Hf6AuIn (Pm-3) was studied in r²SCAN, where its CIELAB lightness L* equals 85, its colour parameter a* equals -1, its colour coordinate b* equals 8 and its chroma C* equals 8. monoclinic HfSe₆Zr₃ (C2/m) was studied in r²SCAN, where its CIELAB lightness L* equals 55, its colour parameter a* equals 11, its colour coordinate b* equals -2 and its chroma C* equals 11. hexagonal Ga₆Mg₅ (P6₃/mcm) was studied in r²SCAN, where its CIELAB lightness L* equals 89, its colour parameter a* equals -2, its colour coordinate b* equals 0.00 and its chroma C* equals 2. PrMgSn (I4/mmm) was studied in r²SCAN, where its CIELAB lightness L* equals 72, its colour parameter a* equals 1, its colour coordinate b* equals 0.00 and its chroma C* equals 1. Within r²SCAN, trigonal Al₂CHf₄N (P3̄m1) is found to have a CIELAB lightness L* of 73, a colour parameter a* of 1, a colour coordinate b* of -3 and a chroma C* of 3. Within r²SCAN, tetragonal HfMg₄ (I4/mmm) is found to have a CIELAB lightness L* of 89, a colour parameter a* of -6, a colour coordinate b* of -2 and a chroma C* of 6. Within r²SCAN, orthorhombic Co₃Sc₂Si₄ (Cmce) is found to have a CIELAB lightness L* of 74, a colour parameter a* of 1, a colour coordinate b* of 3 and a chroma C* of 3. tetragonal SmZn₁₂ (I4/mmm) was studied in r²SCAN, where its CIELAB lightness L* equals 85, its colour parameter a* equals -2, its colour coordinate b* equals -4 and its chroma C* equals 5.